Simulation summary

We ran r²SCAN on hexagonal VWSe₂Te₂ in P6̄m2 (remark: doubtful: it includes the strain energy of another functional's geometry) and found that its formation enthalpy is -0.45 eV per atom. We ran r2SCAN+rVV10 on monoclinic SiS₂ in P2₁/c (at T = 300 K) and found that its 50% quantile of the κL-weighted phonon frequency distribution is 58 cm^-1 and its 90% quantile of the κL-weighted phonon frequency distribution is 221 cm^-1. When S on F's site in YF3 in P63/m (in the growth that favours it most) is calculated with r2SCAN with HSE06 band edges (remark: further charges may be stable), the formation energy (EF = Eg/2) is 2.51 eV. When orthorhombic KPdPaS₃ in Cmcm is calculated with r²SCAN, the elastic constant C44 is 11.7 GPa, the elastic constant C55 is 28.2 GPa and the elastic constant C66 is 18.3 GPa.